NiMgBaH4 (space group P213) by DFT-r2SCAN => shear modulus 30.2 GPa, Young's modulus 75.4 GPa, Poisson ratio 0.25, density 4.17 g/cm³, hydrostatic bulk modulus 50.3 GPa, universal anisotropy index 0.02
C14H12ClNO2 (space group P-1) by r²SCAN+rVV10 => distance to the next valence band 0.02 eV
Al12Mn5Eu2 (space group R-3m), dilute Ru solute by DFT-r2SCAN (remark: it replaces Mn; with a chemical potential of -0.49 eV for the replaced atom) => heat of solution from its element -1.78 eV
Ga2Al2NP3 (space group P3m1) by GFN1-xTB (tight binding) => elastic constant C44 28.60 GPa, Poisson's ratio (Hill average) 0.294, Vickers hardness (empirical estimate) 5.288 GPa, longitudinal speed of sound in a polycrystal 6.159 km/s, transverse speed of sound in a polycrystal 3.329 km/s, elastic Debye temperature 409.4 K
ZnPd3 (space group Cmmm), using the Pd3Au cell parameters by DFT-HSE06 => computed band gap 0.0 eV
SnRh2Ba (space group P63/mmc), -3% biaxial strain parallel to (10-10) by DFT-r2SCAN => volume 24 Å³ per atom
In6PtGe2O9 (space group Fm-3m), holes by r²SCAN + SOC => Seebeck coefficient at 900 K (doping 1e+18 per cm³) 809 μV/K, Seebeck coefficient at 900 K (doping 1e+19 per cm³) 610 μV/K, Seebeck coefficient at 900 K (doping 1e+20 per cm³) 412 μV/K, Seebeck coefficient at 900 K (doping 1e+21 per cm³) 212 μV/K
LaTiPt2Zn (space group I-4m2), +0.75% biaxial strain in the (100) plane by DFT-PBEsol => volume 19 Å³ per atom